Calculated properties

## FeP2O7 (Cc, No. 9)
r²SCAN+U results
closest P–O contact distance: 1.50 Å
closest Fe–O contact distance: 1.89 Å

## Co2NiAlC (P4/mmm, No. 123)
r2SCAN meta-GGA results
closest Co–C contact distance: 1.86 Å
closest Ni–C contact distance: 1.87 Å
closest Ni–Al contact distance: 2.63 Å

## CsRbHfO3 (C2/c, No. 15)
r2SCAN meta-GGA results
closest Hf–O contact distance: 1.92 Å
closest Rb–O contact distance: 2.76 Å
closest Cs–O contact distance: 3.04 Å

## LiAlO2 (P41212, No. 92)
r2SCAN meta-GGA results
closest Al–O contact distance: 1.76 Å
closest Li–O contact distance: 1.94 Å

## Sc4HfAg3 (P4/mmm)
r2SCAN meta-GGA results
closest Sc–Ag contact distance: 2.95 Å
closest Sc–Hf contact distance: 3.18 Å

## MgPd4Ga2Al (R-3m, No. 166)
r2SCAN meta-GGA results
closest Pd–Al contact distance: 2.54 Å
closest Pd–Ga contact distance: 2.61 Å
closest Mg–Pd contact distance: 2.72 Å

## Mg3Cu13 (P4mm, No. 99)
r2SCAN meta-GGA results
nearest-neighbour Cu–Cu distance: 2.50 Å
closest Mg–Cu contact distance: 2.60 Å

## Chevrel-phase EuMo6Se8
r2SCAN meta-GGA results
closest Mo–Se contact distance: 2.52 Å
closest Eu–Se contact distance: 2.93 Å

## Sc5Pt2As (I4/mcm, No. 140)
r2SCAN meta-GGA results
closest Sc–Pt contact distance: 2.68 Å
closest Sc–As contact distance: 2.95 Å

## LiMnUSe4 (Imma, No. 74)
r²SCAN+rVV10 results
closest Li–Se contact distance: 2.57 Å
closest Mn–Se contact distance: 2.65 Å
closest U–Se contact distance: 2.73 Å

## Nb6MoCr (I4/mmm, No. 139)
r2SCAN meta-GGA results
closest Nb–Cr contact distance: 2.77 Å
closest Nb–Mo contact distance: 2.77 Å
nearest-neighbour Nb–Nb distance: 2.83 Å

## FrCuCrTe3 (P21/m, No. 11)
r²SCAN+rVV10 results
closest Cu–Te contact distance: 2.59 Å
closest Cr–Te contact distance: 2.73 Å
closest Fr–Te contact distance: 3.83 Å

## Sc3Au2Ga3 (P-62m)
r2SCAN meta-GGA results
closest Sc–Au contact distance: 2.79 Å
closest Au–Ga contact distance: 2.81 Å

## TlCuZrTe3 (P21/m, No. 11)
r²SCAN+rVV10 results
closest Cu–Te contact distance: 2.60 Å
closest Zr–Te contact distance: 2.82 Å
closest Tl–Te contact distance: 3.37 Å

## MgSiSe3 (P21/c, No. 14)
r²SCAN+rVV10 results
closest Si–Se contact distance: 2.23 Å
closest Mg–Se contact distance: 2.60 Å

## ordered TiI1.5Cl1.5 (Pm, No. 6)
r²SCAN+U+rVV10 results
closest Ti–Cl contact distance: 2.42 Å
closest Ti–I contact distance: 2.80 Å

## olivine Mn2GeS4
r2SCAN meta-GGA results
closest Ge–S contact distance: 2.19 Å
closest Mn–S contact distance: 2.51 Å

## Ca2Ni3SnGe (Pmma)
r2SCAN meta-GGA results
closest Ni–Ge contact distance: 2.30 Å
closest Ni–Sn contact distance: 2.50 Å
closest Ca–Ni contact distance: 2.79 Å

## C6H12O4·H2O (C2)
r²SCAN+rVV10 results
closest H–O contact distance: 0.99 Å
closest C–H contact distance: 1.09 Å

## SrPd2Au4 (I4/mmm, No. 139)
r2SCAN meta-GGA results
nearest-neighbour Pd–Pd distance: 2.72 Å
nearest-neighbour Au–Au distance: 2.78 Å
closest Sr–Au contact distance: 3.01 Å

## Ti3Zn7 (C2/m, No. 12)
r2SCAN meta-GGA results
nearest-neighbour Zn–Zn distance: 2.60 Å
closest Ti–Zn contact distance: 2.65 Å

## BaZnSn2 (Cmcm)
r2SCAN meta-GGA results
closest Zn–Sn contact distance: 2.66 Å
closest Ba–Sn contact distance: 3.65 Å

## Sr2Ni3PtSb4 (P-4m2, No. 115)
r2SCAN meta-GGA results
closest Ni–Sb contact distance: 2.55 Å
closest Pt–Sb contact distance: 2.66 Å
closest Sr–Ni contact distance: 3.39 Å

## Sc2Zr2Co3 (I213)
r2SCAN meta-GGA results
closest Sc–Co contact distance: 2.50 Å
closest Zr–Co contact distance: 2.62 Å

## NiPdZnIn (F-43m)
r2SCAN meta-GGA results
closest Ni–In contact distance: 2.67 Å
closest Ni–Zn contact distance: 2.67 Å
closest Pd–Zn contact distance: 2.67 Å

## Ba4CeS6 (R-3c)
r²SCAN+rVV10 results
closest Ce–S contact distance: 2.72 Å
closest Ba–S contact distance: 3.12 Å

## Ti8PdSi2Bi4 (I-42m, No. 121)
r2SCAN meta-GGA results
nearest-neighbour Si–Si distance: 2.51 Å
closest Ti–Si contact distance: 2.57 Å
closest Pd–Bi contact distance: 2.69 Å

## Mg3NiPd2 (P4/mmm)
r2SCAN meta-GGA results
closest Mg–Ni contact distance: 2.64 Å
closest Mg–Pd contact distance: 2.72 Å

## K2CdHfSe4 (P2/m)
r²SCAN+rVV10 results
closest Hf–Se contact distance: 2.70 Å
closest Cd–Se contact distance: 2.78 Å
closest K–Se contact distance: 3.15 Å

## pyroxene CaMnGe2O6
r²SCAN+U results
closest Ge–O contact distance: 1.71 Å
closest Mn–O contact distance: 2.12 Å
closest Ca–O contact distance: 2.34 Å

## TlVW2O8 (P-3m1, No. 164)
r²SCAN+U results
closest W–O contact distance: 1.74 Å
closest V–O contact distance: 1.99 Å
closest Tl–O contact distance: 2.98 Å

## BaFe2F7 (P-1, No. 2)
r²SCAN+U results
closest Fe–F contact distance: 1.88 Å
closest Ba–F contact distance: 2.65 Å